We ran r2SCAN+rVV10 on K$_{2}$PtP$_{2}$ [Cmcm, #63] and found that its ΔH$_{f}$ is -0.4 eV/atom.